Simulation summary

compound & symmetry & method & relative energy E_rel (reference: Pm ordering) [meV atom⁻¹] \\
\hline
SSeZn2 & Cm & r2SCAN meta-GGA & 1.903 \\